Simulation summary

We ran r2SCAN+rVV10 on a neutral Zn vacancy in Ag2ZnSiTeS3 (Cm) (Zn-rich) and found that its defect formation enthalpy ΔH$_{f}$ is 2.0 eV. We ran r2SCAN meta-GGA on Ti$_{2}$Fe$_{21}$B$_{6}$ (Fm-3m) and found that its Ti 3d PDOS per atom integrated over occupied states is 2.9, its band center ε_3d − E$_{F}$ of occupied Ti states is -2.10 eV, its Fe 3d PDOS per atom integrated over occupied states is 6.7, its band center ε_3d − E$_{F}$ of occupied Fe states is -2.82 eV, its B 2p PDOS per atom integrated over occupied states is 3.0 and its band center ε_2p − E$_{F}$ of occupied B states is -4.35 eV. When electrons in In2GeTe4 (I-4) is calculated with r2SCAN + spin-orbit coupling (remark: The undoped crystal's own electrons and holes change the coefficient by 10 μV/K or more up to 10¹⁸ per cm³ at 600 K and up to 10¹⁹ at 900 K, and the second set's often at heavier doping and lower temperature too. Those values hang on the gap, and on giving electrons and holes the same relaxation time. r2SCAN usually makes a gap too narrow. HSE06 gives these bands a gap of 0.99 eV), the Seebeck coefficient at 300 K and a carrier concentration of 1e+18 cm⁻³ is -545 uV/K, the Seebeck coefficient at 300 K and a carrier concentration of 1e+19 cm⁻³ is -350 uV/K, the Seebeck coefficient at 300 K and a carrier concentration of 1e+20 cm⁻³ is -180 uV/K and the Seebeck coefficient at 300 K and a carrier concentration of 1e+21 cm⁻³ is -65 uV/K. When Hf$_{5}$Si$_{3}$/GaAs(110) is calculated with r2SCAN with HSE06 band edges (remark: this method failed its lab check), the n-type barrier height is 0.49 eV and the p-type barrier height is 0.74 eV. When V$_{N}$ in Sr$_{3}$WN$_{4}$ (Pmn2$_{1}$) (site 2a at 0 0.82 0.14) is calculated with r2SCAN with HSE06 band edges (remark: further charges may be stable), the N$_{unpaired}$ (q = +1) is 0.00 and the N$_{unpaired}$ (q = 0) is 1. When Mg$_{4}$Bi$_{2}$O (I4/mmm) is calculated with MACE-MPA-0 (machine-learned potential), the frequency of the lowest Γ-point optical mode (negative values denote imaginary frequencies) is 54.67 1/cm. When ordered Mg$_{0.5}$Cd$_{0.5}$Se (Pc) is calculated with r2SCAN+rVV10, the Se rms displacement from equilibrium along a, ⟨u_a²⟩^(1/2), at 298 K is 0.131 Å, the r.m.s. amplitude of vibration of selenium parallel to the b axis at 298 K is 0.139 Å and the rms vibrational amplitude of selenium in the c direction at 298 K is 0.128 Å. We ran HSE06 hybrid DFT on ordered Mg$_{0.2}$Cd$_{0.8}$S$_{0.4}$Se$_{0.6}$ (Imm2) (+1.5% biaxial strain in the (001) plane) and found that its theoretical VBM–CBM gap is 2.0 eV. We ran r2SCAN meta-GGA on CaCr$_{4}$C$_{4}$ (I4/m) and found that its CIELAB lightness L* is 74, its a* coordinate in CIELAB color space is 1, its CIE b* is 6 and its C* (CIELAB color) is 7. When Ag2HgGeO4 (Fmm2) is calculated with r2SCAN meta-GGA, the solar absorptivity of the opaque material is 84 %, the fraction of daylight transmitted by a 10-nm-thick film is 81 %, the hyperbolic window width is 0.00 eV and the mean imaginary dielectric constant ε₂ due to interband transitions at wavelengths of 800 to 2500 nm is 2.1. We ran r2SCAN+rVV10 on PaCCl (C2/m) and found that its nearest-neighbour C–C distance is 1.42 Å, its nearest-neighbour Pa–C distance is 2.27 Å and its nearest-neighbour Pa–Cl distance is 2.83 Å. When SbNi$_{2}$GaO$_{6}$ (R3) is calculated with HSE06 hybrid DFT, the E$_{f}$ is -1.6 eV/atom. When Ta$_{4}$Nb$_{2}$C$_{5}$ (C2/m) is calculated with r2SCAN meta-GGA, the mass density is 12.15 g/cm^3, the energy relative to competing phases is 5 meV/atom, the cohesive energy per atom is 8.23 eV/atom and the electronic density of states at the Fermi level N(E$_{F}$) is 0.33 per eV per atom. We ran SevenNet-0 (machine-learned potential) on Co2Pt5Ni5 (C2/m) and found that its B$_{0}$ is 227 GPa. We ran r2SCAN+rVV10 on CsYbInTe$_{3}$ (Cmcm) and found that its V$_{zz}$(Cs) is 1.84 ×10²¹ V/m², its EFG asymmetry (Cs) is 0.95, its magnitude of e²qQ/h at the Cs site is 0.153 MHz, its highest Cs NQR frequency is 0.030 MHz, its V$_{zz}$(In) is -8.03 ×10²¹ V/m² and its EFG asymmetry (In) is 0.75. When Sr$_{2}$Ni$_{3}$PdGe$_{4}$ (P-4m2) is calculated with r2SCAN meta-GGA, the V$_{zz}$(Sr) is 0.98 ×10²¹ V/m², the EFG asymmetry (Sr) is 0.09, the magnitude of e²qQ/h at the Sr site is 7.21 MHz, the highest Sr NQR frequency is 1.20 MHz, the V$_{zz}$(Pd) is 4.98 ×10²¹ V/m² and the EFG asymmetry (Pd) is 0.00. We ran r2SCAN+rVV10 on Y$_{2}$SnAs (Cmcm) and found that its C$_{abs}$/V of a small sphere in water (400–700 nm) is 12 μm²/μm³ and its C$_{abs}$/V of a small sphere in water (700–1350 nm) is 6.3 μm²/μm³. When Y$_{2}$HfIn$_{3}$ (P4/mmm) (on the lattice of Sc2HfIn3) is calculated with r2SCAN meta-GGA, the ⟨d$_{NN}$⟩ is 3.098 Å and the average Y-site bond length (12 nearest neighbors) is 3.169 Å. When V3CrNi12 (P4/mmm) is calculated with r2SCAN meta-GGA, the local magnetic moment on Cr is 2.95 μB. We ran r2SCAN meta-GGA on Mg3ZrAu2 (Pmc21) and found that its theoretical VBM–CBM gap is 0.0 eV. We ran r2SCAN meta-GGA on Mg$_{7}$Ga$_{2}$ (P-31m) and found that its CIELAB lightness L* is 95, its a* coordinate in CIELAB color space is 0.00, its CIE b* is -1 and its C* (CIELAB color) is 1. We ran r2SCAN meta-GGA on W$_{3}$Rh$_{2}$Ir$_{3}$ (Immm) and found that its ε$_{1}$ at 633 nm is 0.80 and its absorptive part ε$_{2}$ of the complex permittivity for 633 nm light is 41. When K$_{2}$CdSbH (P2$_{1}$/m) is calculated with r2SCAN+rVV10, the average Bader volume of K is 23.8 Å3, the average Bader volume of Cd is 24.6 Å3, the average Bader volume of Sb is 50.3 Å3 and the average Bader volume of H is 18.1 Å3. When ordered Cd$_{0.5}$Zn$_{0.5}$GeP$_{2}$ (I-4) is calculated with Boltzmann equation in r2SCAN, the proportion of κ$_{L}$ due to wave-like phonon tunnelling at 300 K (Boltzmann equation, r2SCAN) is 0.42 %, the r2SCAN Boltzmann-transport lattice thermal conductivity anisotropy (highest/lowest direction) at 300 K is 1.00, the smallest eigenvalue of the κ$_{L}$ tensor at 300 K (r2SCAN-BTE) is 19.37 W m⁻¹ K⁻¹, the mean relative phonon linewidth at 300 K (BTE, r2SCAN) is 0.66 % and the direction-averaged lattice contribution to the thermal conductivity at 300 K from Boltzmann transport theory at the r2SCAN level is 19.42 W m⁻¹ K⁻¹. When C$_{20}$H$_{20}$AgF$_{6}$N$_{4}$P (I-4) is calculated with r2SCAN+rVV10, the effective mass of electrons is 4.10 m_0. When Ca2YNbO6 (Pc) is calculated with r2SCAN meta-GGA, the nearest-neighbour Nb–O distance is 1.97 Å, the nearest-neighbour Y–O distance is 2.20 Å and the nearest-neighbour Ca–O distance is 2.24 Å. We ran r2SCAN meta-GGA on CuSeO4 (C2/c) (at 300 K) and found that its a-axis lattice thermal conductivity of a single 100 nm grain is 5.6 W m⁻¹ K⁻¹, its lattice contribution to the thermal conductivity along b within one grain of size 100 nm is 1.8 W m⁻¹ K⁻¹ and its lattice contribution to the thermal conductivity along c within one grain of size 100 nm is 4.3 W m⁻¹ K⁻¹. We ran r2SCAN meta-GGA on a dilute Mg solute in C15 LaNi2 (Fd-3m) (remark: it replaces La) and found that its dissolution energy at saturation is -0.14 eV and its ΔV is -9.7 Å³ per solute atom. When NbRu$_{3}$ (I4/mmm) (on the lattice of NbAl3) is calculated with r2SCAN meta-GGA, the near-Fermi-level density of states (DOS, window half-width ≈ 0.2 eV) is 1.238 states/eV per atom, the mean Fermi velocity ⟨v$_{F}$⟩ is 3.848 10⁵ m/s, the directionally averaged bare plasma frequency is 6.423 eV, the free-carrier plasma energy in the ab plane is 5.999 eV, the Drude ħω_p (c-axis component) is 7.199 eV and the directionally averaged resistivity–mean free path product is 5.643 10⁻¹⁶ Ω m². We ran r2SCAN meta-GGA on Ca$_{3}$Zn$_{2}$Si$_{4}$ (C2/m) and found that its interband imaginary permittivity ε″ at 0.5 eV is 17, its interband imaginary permittivity ε″ at 0.75 eV is 19, its interband imaginary permittivity ε″ at 1 eV is 20, its interband imaginary permittivity ε″ at 1.25 eV is 12, its interband imaginary permittivity ε″ at 1.5 eV is 10 and its interband imaginary permittivity ε″ at 2 eV is 12. When Au$_{2}$ZnSiO$_{4}$ (I-4) is calculated with r2SCAN meta-GGA, the frequency of the lowest Γ-point optical mode (negative values denote imaginary frequencies) is -117.0 1/cm. We ran r2SCAN meta-GGA on Ca$_{4}$Cu$_{3}$Ag (Pmm2) and found that its elastic constant C$_{44}$ is 24.2 GPa, its elastic constant C$_{55}$ is 23.3 GPa and its elastic constant C$_{66}$ is 21.6 GPa.